RbLaSn2O6 (space group I-42m, tetragonal) was studied in PBEsol, where its cell volume equals 269.8 Å³, its number of formula units Z equals 2 and its volume per atom equals 13.49 Å³. Ge3Si3N8 (space group R3) was studied in LDA, where its volume of the conventional unit cell (hexagonal axes) equals 433.4 Å³ and its number of formula units Z equals 3. Within r2SCAN, PuNiC2 (space group Amm2, orthorhombic) is found to have a unit cell volume (Z = 2) of 101.3 Å³. Within r2SCAN+rVV10, Zn2SnGeAs4 (space group I-4) is found to have a volume of the conventional unit cell of 377.6 Å³ and a number of formula units Z of 2. Within PET-OMAD-S (machine-learned potential), SiSn (space group Fm-3m, cubic) is found to have a conventional cell volume of 173.2 Å³ and a number of formula units Z of 4. TaAsP (space group Cm, monoclinic) was studied in PBEsol, where its unit-cell volume (12 atoms) equals 199.5 Å³. Within TM, NbRu2Ge (space group Fm-3m, cubic) is found to have a conventional cell volume of 233.2 Å³, a number of formula units Z of 4 and a volume per atom of 14.57 Å³. Within r2SCAN, ZrNbN2 (space group P4/mmm, tetragonal) is found to have a volume of the conventional unit cell of 45.52 Å³, a number of formula units Z of 1 and a volume per atom of 11.38 Å³. Within r2SCAN+rVV10, ThReI (space group R-3m) is found to have a cell volume V (hexagonal axes) of 557.6 Å³ and a number of formula units Z of 6. VSn2Se6 (space group C2/m, monoclinic) was studied in rev-vdW-DF2, where its unit cell volume (Z = 2) equals 433.1 Å³. α-tin monosulfide (space group Pnma, orthorhombic) was studied in HSE06, where its unit cell volume (8 atoms) equals 201.1 Å³ and its volume per atom equals 25.14 Å³. Within r2SCAN+rVV10, RbNaIn2I8 (space group P-3, trigonal) is found to have a volume of the conventional unit cell (12 atoms) of 518.2 Å³. Within r2SCAN+rVV10, BaPbHf2S6 (space group Pmn21) is found to have a unit cell volume of 472.2 Å³, a number of atoms in the cell of 20 and a volume per atom of 23.61 Å³. Within PBE, In2GeSiO7 (space group Cm, monoclinic) is found to have a volume of the unit cell of 283.8 Å³, a number of formula units Z of 2 and a volume per atom of 12.90 Å³. Ca2ScNbO6 (space group Fm-3m, cubic) was studied in HSE06, where its unit cell volume (40 atoms) equals 511.3 Å³. antimony trisulfide (space group R-3m, rhombohedral) was studied in r2SCAN+D4, where its cell volume (hexagonal axes) equals 367.7 Å³ and its number of atoms in the cell equals 15.